r2SCAN+rVV10 run on LaIn4SnS8 (R3m) finished: ε″ (interband, 0.5 eV) = 0.02, ε″ (interband, 0.75 eV) = 0.80, ε″ (interband, 1 eV) = 3.0, ε″ (interband, 1.25 eV) = 0.89, ε″ (interband, 1.5 eV) = 0.63, ε″ (interband, 2 eV) = 3.3
r2SCAN run on marcasite iron ditelluride (Pnnm), at 600 kelvin finished: ω at 50% κ_ph accumulation = 73 cm^-1, ω at 90% κ_ph accumulation = 142 cm^-1
r2SCAN run on scandium zinc sulfide (Sc4ZnS2) (Cmcm) finished: unscreened free-carrier plasma energy ħω_p = 2.59 eV, minimum Drude plasma frequency over polarization directions = 1.92 eV, lowest plasmon energy = 12.82 eV, localized surface plasmon resonance quality factor −ε_1/ε_2 at 633 nm = 0.07, solar-weighted absorptance of an optically thick sample = 50 %, daylight transmittance of a 10 nm film = 38 %
r2SCAN run on intermetallic MnRhCuGa (F-43m) finished: mean net atomic charge of Mn from Bader analysis = 0.78 e, mean net atomic charge of Rh from Bader analysis = -0.98 e, mean net atomic charge of Cu from Bader analysis = -0.13 e, mean net atomic charge of Ga from Bader analysis = 0.33 e
r2SCAN run on ThZn2 (P6/mmm) finished: average volume of thorium atoms by Bader partitioning = 24.9 Å3, average volume of zinc atoms by Bader partitioning = 19.7 Å3
strained cells' levels (r2SCAN, without spin-orbit coupling) run on SrY2Te4 (P2/m) finished: deformation potential constant for holes = 2.3 eV
r2SCAN+rVV10 run on BaSiN2(010) (Cmce) with a SiO2(101) (P4_32_12) overlayer finished: shortest interfacial contact distance = 1.67 Å
r2SCAN run on titanium palladium germanide (TiPdGe) (Pnma) finished: shear modulus = 75 GPa, Young's modulus = 196 GPa